Simulation summary

r2SCAN+rVV10 with HSE06 band edges gives a MgCl₂/MoSeTe van der Waals heterostructure a conduction band lineup (MgCl₂ measured from MoSeTe) of 1.57 eV. r2SCAN+rVV10 with HSE06 band edges gives a BiI₃/SnS van der Waals heterostructure a conduction band lineup (BiI₃ measured from SnS) of -1.63 eV. r2SCAN+rVV10 with HSE06 band edges predicts that a PtTeSe/WSeS van der Waals heterostructure has a conduction band lineup (PtTeSe measured from WSeS) of -0.507 eV. r2SCAN+rVV10 with HSE06 band edges predicts that a PtTe₂/WTeS van der Waals heterostructure has a conduction band lineup (PtTe₂ measured from WTeS) of 0.352 eV. r2SCAN+rVV10 with HSE06 band edges predicts that a GaSe/HgI₂ van der Waals heterostructure has a conduction band lineup (GaSe measured from HgI₂) of 0.515 eV. r2SCAN+rVV10 with HSE06 band edges gives a GaGeTe/In2Se3-oct van der Waals heterostructure (remark: unreliable, as it has next to no gap) a conduction band lineup (GaGeTe measured from In₂Se₃-oct) of 1.09 eV. r2SCAN+rVV10 with HSE06 band edges predicts that a PdS₂/PtSeTe van der Waals heterostructure has a conduction band lineup (PdS₂ measured from PtSeTe) of -0.236 eV. r2SCAN+rVV10 with HSE06 band edges predicts that a PtSTe/BiBrTe van der Waals heterostructure has a conduction band lineup (PtSTe measured from BiBrTe) of 0.721 eV. r2SCAN+rVV10 with HSE06 band edges predicts that a Mo₀.₂₅W₀.₇₅Te₂/WSTe van der Waals heterostructure has a conduction band lineup (Mo₀.₂₅W₀.₇₅Te₂ measured from WSTe) of -0.600 eV. r2SCAN+rVV10 with HSE06 band edges gives a PtTeS/PtSSe van der Waals heterostructure a conduction band lineup (PtTeS measured from PtSSe) of -1.14 eV. r2SCAN+rVV10 with HSE06 band edges gives Mg(OH)2 on Mo0.5W0.5S2 a conduction band lineup (Mg(OH)₂ measured from Mo₀.₅W₀.₅S₂) of 3.01 eV. r2SCAN+rVV10 with HSE06 band edges gives a MoSeTe/MoSi₂N₄ van der Waals heterostructure a conduction band lineup (MoSeTe measured from MoSi₂N₄) of 0.230 eV. r2SCAN+rVV10 with HSE06 band edges gives a Bi₂Te₂S/BiOBr van der Waals heterostructure a conduction band lineup (Bi₂Te₂S measured from BiOBr) of -0.0489 eV. r2SCAN+rVV10 with HSE06 band edges predicts that a MoSeS/Mo₀.₇₅W₀.₂₅Se₂ van der Waals heterostructure has a conduction band lineup (MoSeS measured from Mo₀.₇₅W₀.₂₅Se₂) of -0.632 eV. r2SCAN+rVV10 with HSE06 band edges gives a PtTe₂/PtS₂ van der Waals heterostructure a conduction band lineup (PtTe₂ measured from PtS₂) of 0.186 eV. r2SCAN+rVV10 with HSE06 band edges predicts that a PtSTe/ZrSSe van der Waals heterostructure (remark: unreliable, as it has next to no gap) has a conduction band lineup (PtSTe measured from ZrSSe) of 0.967 eV.